According to r²SCAN+rVV10, Co₂O₂(SO₄)·3H₂O [P1] has a total magnetic moment of 0.00 μB per formula unit.
At the HSE06 hybrid DFT level, brucite-type H₂NiO₂ (remark: other calculations of this phase find no net moment) shows a total magnetic moment of 2.0 μB per formula unit.
According to r2SCAN meta-GGA, Mg7HfSn7GeF48 [R3] has a total magnetic moment of 0.00 μB per formula unit.
According to r2SCAN meta-GGA, AgSnTe₂ [Pmmn] has a total magnetic moment of 0.00 μB per formula unit.
At the r2SCAN meta-GGA level, Mg₅InGa [P4/mmm] shows a total magnetic moment of 0.00 μB per formula unit.
According to r2SCAN meta-GGA, Ti47CoGe48 [Pm] (remark: the magnetic order is undecided) has a total magnetic moment of 2.21 μB per formula unit.
According to r2SCAN meta-GGA, MnRuP [P2₁/c] has a total magnetic moment of 0.00 μB per formula unit.
According to r2SCAN meta-GGA, LiMgZr2Pd2 [P4mm] has a total magnetic moment of 0.00 μB per formula unit.
According to r²SCAN+rVV10, NbCrTi₄Si₂C₈ [Pm] (remark: another spin order may be lower) has a total magnetic moment of 2.79 μB per formula unit.
At the LAK level, BaIrO₃ [Pm3̄m] (remark: in its own antiferromagnetic order) shows a total magnetic moment of 0.00 μB per formula unit.
According to r2SCAN meta-GGA, Zr₄V₃O₉(PO₄)₃(P₂O₇) [P1̄] has a total magnetic moment of 0.00 μB per formula unit.
At the r²SCAN+rVV10 level, Sb₂AsTe [R3̄m] shows a total magnetic moment of 0.00 μB per formula unit.